Calculated properties

orthorhombic AlFeMnSi (Pmmm)
functional: DFT (r2SCAN)
bulk modulus: 146 GPa

rhombohedral As$_2$BaIn$_2$ (R$\bar{3}$m)
functional: r²SCAN+rVV10
bulk modulus: 50 GPa

tetragonal HfMn$_2$Sb$_2$ (I4/mmm)
functional: HSEsol
bulk modulus: 53 GPa

monoclinic O$_{16}$TcTi$_7$ (C2/c)
functional: DFT (r2SCAN)
bulk modulus: 194 GPa